Simulation summary

Q: What does r2SCAN meta-GGA give for YScS (Pmmn, orthorhombic)?
A: The Fermi-level DOS projected onto Y 4d orbitals (per eV per Y atom) is 0.87, the Fermi-level DOS projected onto Sc 3d orbitals (per eV per Sc atom) is 0.76 and the Fermi-level DOS projected onto S 3p orbitals (per eV per S atom) is 0.049.

Task: estimate the r2SCAN meta-GGA result for BaYAgO$_3$ (P2$_1$/m, monoclinic).
Answer: hole effective mass along b 1.4 m_0, hole effective mass along [100] 4.3 m_0 and hole effective mass m$_h$* normal to the (001) plane 34 m_0